Li2Cu7S6 [P3m1] was studied in DFT-r2SCAN, where its magnetic moment per formula unit equals 0.00 μB. Ni₂HfSb [P6₃/mmc] was studied in DFT-r2SCAN, where its magnetic moment per formula unit equals 0.00 μB. MnFeGa [P63/mmc] was studied in DFT-r2SCAN, where its magnetic moment per formula unit equals 5.99 μB. Rb₃MnF₆ [I4/mmm] was studied in DFT-PBEsol (remark: another spin order may be lower), where its magnetic moment per formula unit equals 4.0 μB. Within r2SCAN+rVV10, Li₂SiTeSe₂ [Cmc2₁] is found to have a magnetic moment per formula unit of 0.00 μB. Within DFT-PBE, La₃Ru [Pnma] is found to have a magnetic moment per formula unit of 0.00 μB. Cu₅Co₇ [P3m1] was studied in DFT-PBEsol (remark: another spin order may be lower), where its magnetic moment per formula unit equals 10.64 μB. CoCu₂ [P2/m] was studied in optB88-vdW (remark: another spin order may be lower), where its magnetic moment per formula unit equals 1.58 μB. Within DFT-r2SCAN, Pd₇Sn [Fm3̄m] is found to have a magnetic moment per formula unit of 0.00 μB. La₆RuBi₃Se₂ [C2/m] was studied in r2SCAN+rVV10 (remark: the magnetic order is undecided), where its magnetic moment per formula unit equals 0.95 μB. half-Heusler LiMgSb was studied in DFT-HSE06, where its magnetic moment per formula unit equals 0.00 μB. CrTaN2 [Cm] was studied in DFT-PBEsol (remark: not the ground state), where its magnetic moment per formula unit equals 1.73 μB. In₂V₃Cl₈ [C2/m] was studied in r2SCAN+rVV10, where its magnetic moment per formula unit equals 0.00 μB. CsCl-type MnHg [Pm-3m] was studied in DFT-PBEsol (remark: not the ground state), where its magnetic moment per formula unit equals 3.73 μB. NaSrS [P4/nmm] was studied in DFT-r2SCAN, where its magnetic moment per formula unit equals 0.00 μB. Within PBE+D3, EuF3 [Pnma] is found to have a magnetic moment per formula unit of 6.0 μB. CuBr2 [Pa-3] was studied in DFT-PBEsol (remark: doubtful), where its magnetic moment per formula unit equals 0.41 μB. Within DFT-r2SCAN, Sc₄GeTe₃ [P2/c] is found to have a magnetic moment per formula unit of 0.00 μB. AuIn₂ [I4/mcm] was studied in DFT-r2SCAN, where its magnetic moment per formula unit equals 0.00 μB. Within WC, Co2InAg3Au4 [Amm2] (remark: not the ground state) is found to have a magnetic moment per formula unit of 3.65 μB. Within DFT-r2SCAN, Mg₅Zn₃Ta₄O₁₈ [P3] is found to have a magnetic moment per formula unit of 0.00 μB. Within r2SCAN+U, CuFeTeO₅F [Pna2₁] is found to have a magnetic moment per formula unit of 0.00 μB. Within DFT-r2SCAN, TlNpVO₆ [C2] is found to have a magnetic moment per formula unit of 1.00 μB. Within r2SCAN+rVV10, AgPbAsSe₃ [Cm] is found to have a magnetic moment per formula unit of 0.00 μB.